| Formula | Method | Remark | Result |
|---|---|---|---|
| β-In$_{0.5}$Ga$_{1.5}$O$_{3}$/β-In$_{0.25}$Ga$_{1.75}$O$_{3}$ heterostructure on a (001) β-In$_{0.25}$Ga$_{1.75}$O$_{3}$ substrate | a dielectric-dependent hybrid + spin-orbit coupling | this method failed a lab check: barrier for holes | band offset VBM(β-In$_{0.5}$Ga$_{1.5}$O$_{3}$) − VBM(β-In$_{0.25}$Ga$_{1.75}$O$_{3}$) 0.0532 eV |
| YScO$_{3}$/K$_{0.5}$Na$_{0.5}$Ta$_{0.75}$Sb$_{0.25}$O$_{3}$ heterostructure on a (001) GdScO$_{3}$ substrate | a dielectric-dependent hybrid + spin-orbit coupling | - | band offset VBM(YScO$_{3}$) − VBM(K$_{0.5}$Na$_{0.5}$Ta$_{0.75}$Sb$_{0.25}$O$_{3}$) 0.395 eV; theoretical bandgap of YScO$_{3}$ 6.651 eV; theoretical bandgap of K$_{0.5}$Na$_{0.5}$Ta$_{0.75}$Sb$_{0.25}$O$_{3}$ 4.250 eV |
| ZnS$_{0.1875}$Se$_{0.8125}$/Ge heterostructure on a (110) Ge substrate | HSE06 + spin-orbit coupling | - | band offset VBM(ZnS$_{0.1875}$Se$_{0.8125}$) − VBM(Ge) -1.618 eV; theoretical bandgap of ZnS$_{0.1875}$Se$_{0.8125}$ 2.360 eV; theoretical bandgap of Ge 0.716 eV |
| GaP$_{0.6875}$Sb$_{0.3125}$/GaAs heterostructure on a (001) GaAs substrate | HSE06 + spin-orbit coupling | - | band offset VBM(GaP$_{0.6875}$Sb$_{0.3125}$) − VBM(GaAs) 0.169 eV; theoretical bandgap of GaP$_{0.6875}$Sb$_{0.3125}$ 1.456 eV; theoretical bandgap of GaAs 1.304 eV |
| LaScO$_{3}$/Ba$_{0.5}$Pb$_{0.5}$ZrO$_{3}$ heterostructure on a (001) Ba$_{0.5}$Pb$_{0.5}$ZrO$_{3}$ substrate | a dielectric-dependent hybrid + spin-orbit coupling | - | band offset VBM(LaScO$_{3}$) − VBM(Ba$_{0.5}$Pb$_{0.5}$ZrO$_{3}$) -0.363 eV; theoretical bandgap of LaScO$_{3}$ 5.953 eV; theoretical bandgap of Ba$_{0.5}$Pb$_{0.5}$ZrO$_{3}$ 4.388 eV |
| β-Ga$_{2}$O$_{3}$/β-In$_{0.5}$Ga$_{1.5}$O$_{3}$ heterostructure on a ($\bar{2}$01) β-In$_{0.25}$Ga$_{1.75}$O$_{3}$ substrate | a dielectric-dependent hybrid + spin-orbit coupling | this method failed a lab check: barrier for holes | band offset VBM(β-Ga$_{2}$O$_{3}$) − VBM(β-In$_{0.5}$Ga$_{1.5}$O$_{3}$) -0.218 eV |
| β-Al$_{0.5}$In$_{0.25}$Ga$_{1.25}$O$_{3}$/β-Al$_{0.25}$Ga$_{1.75}$O$_{3}$ heterostructure on a ($\bar{2}$01) β-Al$_{0.25}$Ga$_{1.75}$O$_{3}$ substrate | a dielectric-dependent hybrid + spin-orbit coupling | this method failed a lab check: barrier for holes | band offset VBM(β-Al$_{0.5}$In$_{0.25}$Ga$_{1.25}$O$_{3}$) − VBM(β-Al$_{0.25}$Ga$_{1.75}$O$_{3}$) 0.159 eV |
| β-AlGaO$_{3}$/β-Al$_{0.5}$In$_{0.25}$Ga$_{1.25}$O$_{3}$ heterostructure on a ($\bar{2}$01) β-Ga$_{2}$O$_{3}$ substrate | a dielectric-dependent hybrid + spin-orbit coupling | this method failed a lab check: barrier for holes | band offset VBM(β-AlGaO$_{3}$) − VBM(β-Al$_{0.5}$In$_{0.25}$Ga$_{1.25}$O$_{3}$) -0.349 eV |